Formula & Symmetry & Method & Result & experiment \\
\hline
SrMg$_2$Cu$_2$Sn$_2$ & R$\bar{3}$m, #166 & r²SCAN & energy above hull (E$_{hull}$) 42 meV atom⁻¹; cohesive energy of the solid 3.12 eV per atom; DOS at the Fermi level 0.23 per eV per atom; γ$_{bare}$ 3.78 mJ/(mol K²); volumetric mass density 5.29 g/cm^3; spin-orbit-corrected formation energy per atom -0.336 eV per atom & - \\
Ga(IO$_3$)$_3$ (gallium(III) iodate) & P6$_3$, #173 & r²SCAN, harmonic & ω$_{upper}$/ω$_{lower}$ of the lowest phonon gap (r2SCAN, 1 if none) 1.08; vibrational zero-point energy at the r²SCAN level 66.3 meV atom⁻¹; DFT (r2SCAN) vibrational entropy at T = 298 K 291 J/(mol K) & - \\
Am2Pd3AuSi4 & P-4m2 & r²SCAN & energy above hull (E$_{hull}$) 0.0 meV atom⁻¹; cohesive energy of the solid 4.65 eV per atom; DOS at the Fermi level 0.61 per eV per atom; γ$_{bare}$ 14.4 mJ/(mol K²); volumetric mass density 10.38 g/cm^3; spin-orbit-corrected formation energy per atom -0.767 eV per atom & - \\
CoSnAs & Pmn2$_1$, #31 & r²SCAN & energy above hull (E$_{hull}$) 86 meV atom⁻¹; cohesive energy of the solid 3.67 eV per atom; DOS at the Fermi level 0.58 per eV per atom; γ$_{bare}$ 4.08 mJ/(mol K²); volumetric mass density 7.88 g/cm^3; spin-orbit-corrected formation energy per atom -0.052 eV per atom & - \\
CaAgSb & P6$_3$mc, #186 & PET-OMAD-S (machine-learned potential) & absolute entropy at 298.15 K 123.42 J/(mol K) & - \\
Si$_2$HfVN$_4$ & R3m, #160 & PBEsol+DMFT & electronic specific heat coefficient 26.776 mJ/(mol K²) & - \\
CaNiPt & Imma, #74 & r²SCAN & energy above hull (E$_{hull}$) 0.0 meV atom⁻¹; cohesive energy of the solid 4.80 eV per atom; DOS at the Fermi level 0.88 per eV per atom; γ$_{bare}$ 6.24 mJ/(mol K²); volumetric mass density 9.69 g/cm^3; spin-orbit-corrected formation energy per atom -0.653 eV per atom & - \\
LaPd$_4$Zn & Cmmm, #65 & r²SCAN & energy above hull (E$_{hull}$) 2 meV atom⁻¹; cohesive energy of the solid 4.39 eV per atom; DOS at the Fermi level 0.31 per eV per atom; γ$_{bare}$ 4.38 mJ/(mol K²); volumetric mass density 9.65 g/cm^3 & - \\
Ta$_5$Au & Cmmm, #65 & r²SCAN & energy above hull (E$_{hull}$) 59 meV atom⁻¹; cohesive energy of the solid 7.23 eV per atom; DOS at the Fermi level 0.82 per eV per atom; γ$_{bare}$ 11.58 mJ/(mol K²); volumetric mass density 17.2 g/cm^3; spin-orbit-corrected formation energy per atom -0.042 eV per atom & - \\
Li$_2$O$_2$ (dilithium peroxide) & P$\bar{6}$m2, #187 & r²SCAN & vibrational contribution to the entropy at 50 K 1.6 J/(mol K); vibrational contribution to the entropy at 100 K 9.2 J/(mol K); vibrational contribution to the entropy at 200 K 35.6 J/(mol K); vibrational contribution to the entropy at 298 K 61.2 J/(mol K); vibrational contribution to the entropy at 600 K 119.6 J/(mol K); vibrational contribution to the entropy at 1000 K 167.6 J/(mol K) & Li2O2 (P63/mmc): standard entropy 13.5 cal/(mol K) (298 K) \\
InTa5S8 & C2/m & r²SCAN & energy above hull (E$_{hull}$) 91 meV atom⁻¹; cohesive energy of the solid 5.77 eV per atom; DOS at the Fermi level 0.43 per eV per atom; γ$_{bare}$ 14.1 mJ/(mol K²); volumetric mass density 7.99 g/cm^3; spin-orbit-corrected formation energy per atom -1.059 eV per atom & - \\
K$_4$Y$_3$SbSe$_8$ & R$\bar{3}$m, #166 & r²SCAN+rVV10 & heat capacity C$_v$ at 50 K 158 J/(mol K); heat capacity C$_v$ at 100 K 301 J/(mol K); heat capacity C$_v$ at 200 K 370 J/(mol K); heat capacity C$_v$ at 298 K 386 J/(mol K); heat capacity C$_v$ at 600 K 395 J/(mol K); heat capacity C$_v$ at 1000 K 398 J/(mol K) & - \\